Simulation summary

r²SCAN gives the thulium osmium hydride TmOsH$_5$ in Cmcm a unit cell volume (Z = 4) of 234.6 Å³.

r²SCAN predicts that La$_2$ScNiPt$_2$C$_4$ in P2$_1$/c has a unit cell volume of 637.2 Å³ and a number of formula units Z of 4.